Holes in LaTiTaO6 [C2] was studied in r2SCAN + spin-orbit coupling, where its maximum power factor divided by relaxation time at 300 K equals 8.9 ×10¹⁰ W/(m K² s), its maximum power factor divided by relaxation time at 600 K equals 16 ×10¹⁰ W/(m K² s) and its maximum power factor divided by relaxation time at 900 K equals 18 ×10¹⁰ W/(m K² s).

Sc3FeCo2 [P4/mmm] was studied in DFT-r2SCAN, where its Sc 3d partial density of states at the Fermi level per eV per Sc atom equals 0.40, its Fe 3d partial density of states at the Fermi level per eV per Fe atom equals 1.11 and its Co 3d partial density of states at the Fermi level per eV per Co atom equals 0.17.

GaBr₂I [P1̄] (at 6 gigapascals) was studied in PET-MAD-S 1.6+D3(BJ) (machine-learned potential), where its average volume per atom equals 27.0 Å^3/atom.

Within DFT-r2SCAN, 6H-perovskite Ru₂YbBa₃O₉ is found to have an Im ε_inter at ħω = 3 eV of 2.7 and an Im ε_inter at ħω = 5 eV of 2.6.

Fr2NaScBr6 [Fm-3m] was studied in r2SCAN+rVV10, where its formation energy per atom equals -2.02 eV atom⁻¹.

Within r2SCAN+rVV10 and r2SCAN, ordered CdTe₀.₅Se₀.₅ [I4̄2d] (remark: signs depend on the cell's orientation) is found to have a piezo coefficient d14 of -7.3 pC/N and a piezo coefficient d36 of -6.8 pC/N.

Within DFT-r2SCAN, CrGdOSe₂ [C2/m] is found to have a formation energy per atom of -2.08 eV atom⁻¹.

Within r2SCAN + spin-orbit coupling, In5As3Se3 [Pmm2] (remark: The undoped crystal's own electrons and holes change the coefficient by 10 μV/K or more up to 10¹⁹ per cm³ at 600 K and up to 10¹⁹ at 900 K, and the second set's often at heavier doping and lower temperature too. Those values, of which some even have their sign reversed, hang on the gap, and on giving electrons and holes the same relaxation time. r2SCAN usually makes a gap too narrow. HSE06 gives these bands a gap of 0.85 eV) is found to have an undoped Seebeck coefficient at 300 K in the density-of-states scattering model of -649 μV K⁻¹, an undoped Seebeck coefficient at 600 K in the density-of-states scattering model of -307 μV K⁻¹ and an undoped Seebeck coefficient at 900 K in the density-of-states scattering model of -201 μV K⁻¹.

Within r2SCAN+rVV10, Os₂AgO₂Br₆ [Cm] is found to have a plasma energy ħω_p of 2.90 eV, a root-mean-square Fermi velocity of 3.84 ×10⁵ m/s, a ρλ of 28.1 ×10⁻¹⁶ Ω m², an ω_p,min of 0.63 eV, a ħω_p (max) of 4.93 eV and a resistivity–mean free path product along the best axis of 10.7 ×10⁻¹⁶ Ω m².

HfSe3 [P21/m] (+1.5% uniaxial strain along [010]) was studied in HSE06+D3, where its calculated E_g^dir equals 1.471 eV, its E_strain equals 2.422 meV per atom and its axial stress under uniaxial loading (tensile positive) equals 1.915 GPa.

Within DFT-r2SCAN, aluminum monoxycarbide (Al₂CO) [I4̄2d] is found to have an electron effective mass of 0.39 m_e.

Sn₂GaNaCl₆ [R3] was studied in r2SCAN+rVV10, where its valence-band separation E_v1 − E_v2 equals 0.15 eV.

FeP3N6 [P-1] was studied in r2SCAN+rVV10, where its formation energy per atom equals -0.43 eV atom⁻¹.

Within DFT-r2SCAN, Sc2Ti2CBi2 [I4/mmm] is found to have a modulus of elasticity in shear of 45.0 GPa, a Young's modulus of elasticity of 113 GPa, a Poisson's ratio of 0.25, a theoretical density of 7.35 g cm⁻³, a bulk modulus of 75.7 GPa and a universal elastic anisotropy (A_U) of 0.80.

Nb3Pt on Ga2AsSb(110) was studied in r2SCAN with HSE06 band edges (remark: this method failed its lab check), where its Schottky barrier Φ_n equals 0.13 eV and its Schottky barrier Φ_p equals 0.28 eV.

SnIn₂Ag₉ [P4/mmm] was studied in DFT-r2SCAN, where its formation energy per atom equals -0.01 eV atom⁻¹.